First-principles data

r2SCAN+rVV10 run on P63mc ZnS(10-10) on P4mm BaTiO3(100) finished: W_sep = 0.858 J/m^2, shortest interatomic distance across the interface = 1.90 Å, interface dipole = 2.41 eV
r2SCAN+rVV10 run on Pnma Cr3C(010) on P63/mmc Ru(10-10), fit 3 finished: W_sep = 6.04 J/m^2, shortest interatomic distance across the interface = 2.28 Å, work function of Cr3C minus that of Ru = -0.491 eV
r2SCAN+rVV10 run on tetragonal Ni3P(110)/fcc Cu(111) interface finished: W_sep = 3.01 J/m^2, shortest interatomic distance across the interface = 2.40 Å, work function of Ni3P minus that of Cu = -0.07 eV
r2SCAN+rVV10 run on hexagonal NiSb(10-10)/cubic YB6(111) interface finished: W_sep = 0.704 J/m^2, shortest interatomic distance across the interface = 2.44 Å, work function of NiSb minus that of YB6 = 0.516 eV